Calculated properties

Task: estimate the r2SCAN+rVV10 result for Y2CrAlO6 (P4/mmm, #123) (remark: not the ground state).
Answer: unit cell volume (10 atoms) 103.8 Å³ and volume per atom 10.38 Å³

Task: estimate the r2SCAN result for BaMgIn3 (I-4m2, #119).
Answer: unit-cell volume (Z = 2) 294.5 Å³ and volume per atom 29.45 Å³